DFT results

trigonal Sn2Bi2Te5 (P-3m1)
functional: r2SCAN+rVV10
cell volume (9 atoms): 302.3 Å³

C1b MnAuSb
functional: DFT (r2SCAN)
cell volume (Z = 4): 264.0 Å³
volume per atom: 22.00 Å³

AuAgCd2 (Fm-3m)
functional: DFT (PBE)
cell volume: 310.6 Å³
number of atoms in the cell: 16

tetragonal Mo2Si (I4/mcm)
functional: DFT (PBEsol)
cell volume: 171.1 Å³
number of formula units Z: 4

A15 V3Ir (Pm-3n)
functional: r2SCANh
cell volume: 106.5 Å³
number of atoms in the cell: 8

tetragonal Al3PTe2 (I4/mmm)
functional: DFT (PBEsol)
cell volume: 262.5 Å³
number of formula units Z: 2

cubic Ru6PtPd (Fm-3m)
functional: DFT (LDA)
cell volume: 426.6 Å³
number of atoms in the cell: 32
volume per atom: 13.33 Å³

Ni2Cu2Al (I4/mmm)
functional: DFT (PBE)
cell volume (Z = 2): 117.8 Å³

tetragonal BaC (I41/amd)
functional: DFT (r2SCAN)
cell volume: 534.4 Å³
number of atoms in the cell: 16
volume per atom: 33.40 Å³

trigonal HfTaGaC (P-3m1)
functional: PET-MAD-S 1.6 (machine-learned potential)
cell volume: 121.3 Å³
number of formula units Z: 2

spinel manganese cobaltite
functional: DFT (r2SCAN)
cell volume: 541.0 Å³
number of formula units Z: 8

tetragonal ScAsS (P4/nmm)
functional: r2SCAN+D3(BJ)-ATM
cell volume (6 atoms): 107.2 Å³

tetragonal FeNi4Cu3 (I4/mmm)
functional: DFT (r2SCAN)
cell volume: 176.0 Å³
number of atoms in the cell: 16
volume per atom: 11.00 Å³

monoclinic Na2TaNbSe3Te (Cm)
functional: SevenNet-l3i5 (machine-learned potential)
cell volume: 707.9 Å³
number of formula units Z: 4

triclinic C12H12N2Se2 (P-1)
functional: PET-MAD-S 1.6+D3(BJ) (machine-learned potential)
cell volume: 298.9 Å³
number of atoms in the cell: 28
volume per atom: 10.67 Å³

trigonal ReSiN3 (P-3m1)
functional: r2SCAN+rVV10
cell volume: 103.5 Å³
number of formula units Z: 2

triclinic V3SbO10 (P1)
functional: r2SCAN+rVV10
cell volume: 146.4 Å³
number of formula units Z: 1

WV2Si6 (C222)
functional: PET-OMAD-S (machine-learned potential)
cell volume (Z = 2): 229.5 Å³

tetragonal ThBi2 (P4/nmm)
functional: DFT (r2SCAN)
cell volume: 193.5 Å³
number of atoms in the cell: 6

hexagonal YFe6As4 (P-6m2)
functional: DFT (r2SCAN)
cell volume (Z = 1): 163.2 Å³

orthorhombic Lu2HfO5 (Cmcm)
functional: DFT (r2SCAN)
cell volume: 474.2 Å³
number of atoms in the cell: 32

cubic CoFe (Pm-3m)
functional: DFT (PBEsol)
remark: doubtful
cell volume (2 atoms): 20.42 Å³

rhombohedral RbNaLiAs (R3m)
functional: PET-OMat-S (machine-learned potential)
cell volume (hexagonal axes, Z = 3): 374.8 Å³
volume per atom: 31.23 Å³

orthorhombic La3Y2Au3 (Immm)
functional: PET-OMAD-S (machine-learned potential)
cell volume (16 atoms): 435.0 Å³